{"compound": "Nb3Cu2N", "space_group": "P4132", "method": "r2SCAN meta-GGA", "reflectance (450 nm) [%]": 56, "reflectance (550 nm) [%]": 53, "reflectance (633 nm) [%]": 56, "reflectance (650 nm) [%]": 55}
{"compound": "Sr₂AgN", "space_group": "Cmcm, no. 63", "method": "r2SCAN meta-GGA", "reflectance (450 nm) [%]": 43, "reflectance (550 nm) [%]": 48, "reflectance (633 nm) [%]": 48, "reflectance (650 nm) [%]": 48}
{"compound": "Zr₂Be₁₇", "space_group": "R3̄m, no. 166", "method": "r2SCAN meta-GGA", "reflectance (450 nm) [%]": 48, "reflectance (550 nm) [%]": 52, "reflectance (633 nm) [%]": 53, "reflectance (650 nm) [%]": 53}
{"compound": "Y₅Pt₂Bi", "space_group": "I4/mcm, no. 140", "method": "r2SCAN meta-GGA", "reflectance (450 nm) [%]": 38, "reflectance (550 nm) [%]": 40, "reflectance (633 nm) [%]": 50, "reflectance (650 nm) [%]": 51}
{"compound": "La₂Pd₂SiP", "space_group": "P6̄m2, no. 187", "method": "r2SCAN meta-GGA", "reflectance (450 nm) [%]": 38, "reflectance (550 nm) [%]": 33, "reflectance (633 nm) [%]": 45, "reflectance (650 nm) [%]": 45}
{"compound": "La₂Ru₃", "space_group": "Fdd2, no. 43", "method": "r2SCAN meta-GGA", "reflectance (450 nm) [%]": 58, "reflectance (550 nm) [%]": 59, "reflectance (633 nm) [%]": 59, "reflectance (650 nm) [%]": 59}
{"compound": "AgSn₄Se₅", "space_group": "I4/m, no. 87", "method": "r2SCAN+rVV10", "reflectance (450 nm) [%]": 58, "reflectance (550 nm) [%]": 59, "reflectance (633 nm) [%]": 59, "reflectance (650 nm) [%]": 57}
{"compound": "Rb₂PaTe₃O₁₂", "space_group": "R3̄m, no. 166", "method": "r2SCAN meta-GGA", "reflectance (450 nm) [%]": 12, "reflectance (550 nm) [%]": 9, "reflectance (633 nm) [%]": 8, "reflectance (650 nm) [%]": 7}
{"compound": "CaAg₃Al₃", "space_group": "P2₁/m, no. 11", "method": "r2SCAN meta-GGA", "reflectance (450 nm) [%]": 68, "reflectance (550 nm) [%]": 67, "reflectance (633 nm) [%]": 64, "reflectance (650 nm) [%]": 63}
{"compound": "Sc₈C₃OSe₃", "space_group": "R3̄m, no. 166", "method": "r2SCAN meta-GGA", "reflectance (450 nm) [%]": 37, "reflectance (550 nm) [%]": 34, "reflectance (633 nm) [%]": 32, "reflectance (650 nm) [%]": 30}
{"compound": "Mo2B3", "space_group": "Cmcm", "method": "r2SCAN meta-GGA", "reflectance (450 nm) [%]": 55, "reflectance (550 nm) [%]": 64, "reflectance (633 nm) [%]": 68, "reflectance (650 nm) [%]": 69}
{"compound": "MgPt₇Bi₂P₂", "space_group": "I4/mmm, no. 139", "method": "r2SCAN meta-GGA", "reflectance (450 nm) [%]": 62, "reflectance (550 nm) [%]": 62, "reflectance (633 nm) [%]": 63, "reflectance (650 nm) [%]": 62}
{"compound": "Sr2Pt4Si3Sb", "space_group": "P-4m2", "method": "r2SCAN meta-GGA", "reflectance (450 nm) [%]": 54, "reflectance (550 nm) [%]": 56, "reflectance (633 nm) [%]": 63, "reflectance (650 nm) [%]": 64}
{"compound": "Ta8Nb", "space_group": "I4/mmm", "method": "r2SCAN meta-GGA", "reflectance (450 nm) [%]": 42, "reflectance (550 nm) [%]": 36, "reflectance (633 nm) [%]": 54, "reflectance (650 nm) [%]": 60}
{"compound": "Y₂ZrNiCu₂Al₃", "space_group": "Amm2, no. 38", "method": "r2SCAN meta-GGA", "reflectance (450 nm) [%]": 51, "reflectance (550 nm) [%]": 52, "reflectance (633 nm) [%]": 53, "reflectance (650 nm) [%]": 53}
{"compound": "Sr₂RhPdGa₄", "space_group": "Amm2, no. 38", "method": "r2SCAN meta-GGA", "reflectance (450 nm) [%]": 39, "reflectance (550 nm) [%]": 51, "reflectance (633 nm) [%]": 64, "reflectance (650 nm) [%]": 65}
{"compound": "Sc₂RuP", "space_group": "Amm2, no. 38", "method": "r2SCAN meta-GGA", "reflectance (450 nm) [%]": 51, "reflectance (550 nm) [%]": 57, "reflectance (633 nm) [%]": 57, "reflectance (650 nm) [%]": 57}
{"compound": "MgHfNiRh", "space_group": "F4̄3m, no. 216", "method": "r2SCAN meta-GGA", "reflectance (450 nm) [%]": 37, "reflectance (550 nm) [%]": 41, "reflectance (633 nm) [%]": 33, "reflectance (650 nm) [%]": 34}
{"compound": "MgPtCu2", "space_group": "I-4m2", "method": "r2SCAN meta-GGA", "reflectance (450 nm) [%]": 56, "reflectance (550 nm) [%]": 63, "reflectance (633 nm) [%]": 66, "reflectance (650 nm) [%]": 66}
{"compound": "Y₄AlTeSe₂", "space_group": "P2/m, no. 10", "method": "r2SCAN+rVV10", "reflectance (450 nm) [%]": 31, "reflectance (550 nm) [%]": 36, "reflectance (633 nm) [%]": 41, "reflectance (650 nm) [%]": 42}
{"compound": "Sr₂Cu₄AlGe₃", "space_group": "P4̄m2, no. 115", "method": "r2SCAN meta-GGA", "reflectance (450 nm) [%]": 33, "reflectance (550 nm) [%]": 57, "reflectance (633 nm) [%]": 58, "reflectance (650 nm) [%]": 62}
{"compound": "RuIr₃Ga₄", "space_group": "I4/mmm, no. 139", "method": "r2SCAN meta-GGA", "reflectance (450 nm) [%]": 47, "reflectance (550 nm) [%]": 43, "reflectance (633 nm) [%]": 45, "reflectance (650 nm) [%]": 46}
{"compound": "Pd6GeBi", "space_group": "P4/mmm", "method": "r2SCAN meta-GGA", "reflectance (450 nm) [%]": 66, "reflectance (550 nm) [%]": 67, "reflectance (633 nm) [%]": 67, "reflectance (650 nm) [%]": 67}
{"compound": "MgHf₂Ga₉", "space_group": "P4/mmm, no. 123", "method": "r2SCAN meta-GGA", "reflectance (450 nm) [%]": 70, "reflectance (550 nm) [%]": 68, "reflectance (633 nm) [%]": 69, "reflectance (650 nm) [%]": 69}